Simulation summary

When NaTl2CuF8 in P-1 is calculated with HSE, the calculated VBM–CBM gap is 0.0 eV.
When BaYAgTe3 in Cmcm is calculated with r2SCAN+rVV10, the root-mean-square displacement of silver atoms along a at 298 K is 0.144 Å, the RMS atomic displacement (Ag, b axis, 298 K) is 0.137 Å, the u_rms,∥c(Ag, 298 K) is 0.135 Å, the root-mean-square displacement of barium atoms along a at 298 K is 0.101 Å, the RMS atomic displacement (Ba, b axis, 298 K) is 0.122 Å and the u_rms,∥c(Ba, 298 K) is 0.141 Å.